{"compound": "ScHf3Mo8", "space_group": "R3m, no. 160", "method": "r2SCAN", "occupation n_3d per Sc atom": 1.7, "centre of gravity of the occupied Sc 3d states with respect to the Fermi energy [eV]": -1.29, "occupation n_5d per Hf atom": 2.9, "centre of gravity of the occupied Hf 5d states with respect to the Fermi energy [eV]": -1.62, "occupation n_4d per Mo atom": 5.3, "centre of gravity of the occupied Mo 4d states with respect to the Fermi energy [eV]": -2.22}